{"formula": "tin oxide SnO₂", "sg": "Fd3̄m", "xc": "MACE-MPA-0 (machine-learned potential)", "unit cell volume (48 atoms) [Å³]": 738.3}
{"formula": "Cs₂Pd₃Bi₃ intermetallic", "sg": "P6̄m2", "xc": "GGA-PBEsol", "unit cell volume (16 atoms) [Å³]": 536.5}
{"formula": "mercury gallium bromide HgGaBr₄", "sg": "P1̄", "xc": "rev-vdW-DF2", "unit cell volume (12 atoms) [Å³]": 375.0}
{"formula": "GeSi", "sg": "P3m1", "xc": "Tersoff (force field)", "unit cell volume (8 atoms) [Å³]": 170.2, "volume per atom [Å³]": 21.28}
{"formula": "Nb₂W intermetallic", "sg": "I4/mmm", "xc": "r2SCAN+SOC", "unit cell volume [Å³]": 103.3, "number of atoms in the cell": 6}
{"formula": "B2 AlCo", "xc": "r2SCAN+rVV10", "unit cell volume [Å³]": 22.34, "number of formula units Z": 1, "volume per atom [Å³]": 11.17}
{"formula": "NiAs-type BiPt", "sg": "P6₃/mmc", "xc": "r²SCAN", "unit cell volume [Å³]": 92.04, "number of formula units Z": 2, "volume per atom [Å³]": 23.01}
{"formula": "HfPdSiZr", "sg": "Pm", "xc": "GGA-PBEsol", "unit cell volume [Å³]": 143.2, "number of atoms in the cell": 8}
{"formula": "ruthenium vanadium telluride RuV₂Te₆", "sg": "C2/c", "xc": "r2SCAN+rVV10", "unit cell volume [Å³]": 1031, "number of formula units Z": 4}
{"formula": "LiPd₂Al intermetallic", "sg": "Fm3̄m", "xc": "r²SCAN", "unit cell volume (16 atoms) [Å³]": 214.1}
{"formula": "BaCaF2", "sg": "C2/m", "xc": "r²SCAN", "unit cell volume [Å³]": 210.5, "number of formula units Z": 2, "volume per atom [Å³]": 26.31}
{"formula": "magnesium vanadium oxide MgVO₃", "sg": "Cmcm", "xc": "HISS", "unit cell volume (Z = 4) [Å³]": 274.0, "volume per atom [Å³]": 13.70}
{"formula": "FeCoPdNi intermetallic", "sg": "Pm", "xc": "GGA-PBEsol", "unit cell volume (12 atoms) [Å³]": 141.6, "volume per atom [Å³]": 11.80}
{"formula": "zinc arsenide Zn₃As₂", "sg": "Ia3̄", "xc": "PET-OMat-S (machine-learned potential)", "unit cell volume [Å³]": 1693, "number of formula units Z": 16}
{"formula": "BaBiO₆PbSn", "sg": "F4̄3m", "xc": "r2SCAN-L", "unit cell volume [Å³]": 612.7, "number of atoms in the cell": 40, "volume per atom [Å³]": 15.32}
{"formula": "Fe7Ni3", "sg": "C2/m", "xc": "r²SCAN", "unit cell volume [Å³]": 230.4, "number of atoms in the cell": 20}